DFT results

When Nd2Te3 (space group Pnma) is calculated with HSE06+D3, the conventional cell volume (Z = 4) is 615.2 Å³.
We ran GGA-PBEsol on SrHfI2 (space group P-3m1) and found that its cell volume V is 111.8 Å³, its number of formula units Z is 1 and its volume per atom is 27.95 Å³.
When Mn5Cr3Co4Ge4 (space group P-43m) is calculated with GGA-PBEsol (remark: doubtful), the unit cell volume is 183.8 Å³ and the number of atoms in the cell is 16.
When BaSr2Nb2O8 (space group R3m) is calculated with GGA-PBEsol, the unit cell volume (hexagonal axes) is 626.1 Å³ and the number of formula units Z is 3.
We ran r2SCAN+rVV10 on PdPtSn2S6 (space group Cm) and found that its conventional cell volume is 468.1 Å³, its number of formula units Z is 2 and its volume per atom is 23.40 Å³.
We ran HSE on Sr2Ca2Ru2O9 (space group P321) and found that its volume of the unit cell is 616.0 Å³ and its number of atoms in the cell is 45.
We ran r²SCAN on TaW (space group P4/nmm) and found that its conventional cell volume (Z = 2) is 67.32 Å³.
We ran PET-OMat-S (machine-learned potential) on CuAu-ordered GaAlAs2 (space group P-4m2) and found that its volume of the conventional unit cell is 94.70 Å³, its number of formula units Z is 1 and its volume per atom is 23.68 Å³.
When CsYTiNbO6F (space group P21) is calculated with HSE, the unit cell volume is 323.8 Å³ and the number of atoms in the cell is 22.
We ran r²SCAN on ScAsO3 (space group R3m) and found that its unit cell volume (hexagonal axes) is 218.0 Å³ and its number of atoms in the cell is 15.
When RhCu (space group Pm-3m) is calculated with GGA-PBEsol, the cell volume (Z = 1) is 25.15 Å³.
We ran AM05 on Cd2SrWO6 (space group C2/m) and found that its cell volume (20 atoms) is 277.2 Å³.
When Sc7Ir2Se2 (space group Imm2) is calculated with r²SCAN, the unit-cell volume is 447.3 Å³, the number of atoms in the cell is 22 and the volume per atom is 20.33 Å³.
We ran r²SCAN on TiCo2Al5 (space group I4/mmm) and found that its volume of the unit cell is 216.3 Å³ and its number of atoms in the cell is 16.
When Al5As2Sb3 (space group Cm) is calculated with r²SCAN, the unit cell volume is 534.0 Å³ and the number of formula units Z is 2.
We ran r²SCAN on NpCo2B6 (space group Immm) and found that its unit cell volume is 157.9 Å³, its number of atoms in the cell is 18 and its volume per atom is 8.770 Å³.